{"compound": "2D heterostructure MoxW1−xSe2 (x = 0.5)/HfSe2", "method": "r2SCAN+rVV10", "interface binding energy [meV/Å²]": 15.67, "d_interlayer [Å]": 3.497, "interface dipole barrier [eV]": -0.054}
{"compound": "SrRhSi2", "space_group": "#166", "method": "r²SCAN", "mean net atomic charge of Sr from Bader analysis [e]": 1.35, "mean net atomic charge of Rh from Bader analysis [e]": -1.36, "mean net atomic charge of Si from Bader analysis [e]": 0.00}
{"compound": "ScLa2Y", "space_group": "#123", "method": "LDA", "ΔE_f [eV/atom]": 0.08}
{"compound": "BaMg30B42", "space_group": "P-62m", "method": "r²SCAN", "ΔE_f [eV/atom]": -0.15}
{"compound": "Fe2Si8As3P5", "space_group": "#1", "system": "P1 order with 47% unlike pairs", "method": "HSEsol", "calculated minimum direct band gap [eV]": 1.842}
{"compound": "MnOSe", "space_group": "Pnma", "method": "r2SCAN+rVV10", "maximum local spin magnetic moment μ_spin within a sphere [μ_B]": 2.70, "ΔE (lowest non-altermagnetic order minus lowest altermagnetic order) [meV per magnetic atom]": -30}
{"compound": "RbZn4(BO3)3", "space_group": "#13", "system": "N on the O site (N_O), site 4g at 0.27 0.3 0.04", "method": "r2SCAN with HSE06 band edges", "ZPL position for electron capture by a center of charge 0 [eV]": 2.51, "d_FC (electron capture, initial charge state 0) [eV]": 1.01, "mean phonon energy of the q → q − 1 electron-capture transition with q = 0 [meV]": 94, "Huang–Rhys factor (lower bound) for electron capture in the 0 charge state": 10.7, "classical electron capture barrier for charge state 0 [eV]": 0.56, "E_em (radiative e⁻ capture, initial charge 0) [eV]": 1.50}
{"compound": "Zr2O", "space_group": "P42/mnm", "method": "r²SCAN", "DOS at the Fermi level [per eV per atom]": 0.45}